Task: estimate the r²SCAN+rVV10 result for the (010) surface of BaIn2Se4 (Fddd) (ending in Se over In, from the bulk band edges).
Answer: E_vac − E_CBM 4.3 eV

Task: estimate the r2SCAN meta-GGA result for monoclinic ordered NiGe₀.₇₅Si₀.₂₅ (P2₁/m, no. 11) (remark: without LO-TO splitting).
Answer: top zone-centre optical mode 380 cm^-1

Task: estimate the r²SCAN+U result for triclinic CdO₁₄P₄V₂ (P1̄, no. 2) (evaluated at temperature T = 600 K).
Answer: median free path of the heat carriers 1.3 nm, median heat-carrier speed 2.4 km/s and median relaxation time τ of the heat carriers 0.55 ps

Task: estimate the MACE-MPA-0 (machine-learned potential) result for trigonal Pb₅S₅SnTe (P3m1, no. 156).
Answer: lowest zone-centre optic mode frequency (negative when imaginary) 16.58 cm^-1

Task: estimate the r²SCAN+rVV10 result for hexagonal BiNSr₃ (P6₃/mmc, no. 194).
Answer: E_hull 19 meV per atom, cohesion energy 3.73 eV per atom, crystallographic density D_x 5.55 g/cm^3 and DFT+SOC formation energy -1.075 eV per atom

Task: estimate the HSE06 hybrid DFT result for tetragonal IrLaPRhSn (100) (P4/nmm, no. 129) (4.1-Å-thick slab).
Answer: electronic density of states near the Fermi level (within about 0.2 eV) 0.465 states/eV per atom

Task: estimate the HSE06 hybrid DFT result for trigonal Cd₂MgTe₆Zn₃ (P3m1, no. 156).
Answer: calculated direct gap E_g,dir 1.817 eV and harmonic mean of the directional hole effective masses 0.319 m_0

Task: estimate the r2SCAN meta-GGA result for monoclinic Mg₃N₆TiZr₂ (C2/m, no. 12).
Answer: elastic modulus c44 118 GPa, elastic modulus c55 169 GPa, elastic modulus c66 169 GPa, elastic modulus c15 -8.6 GPa, elastic modulus c25 19.4 GPa and elastic modulus c35 39.3 GPa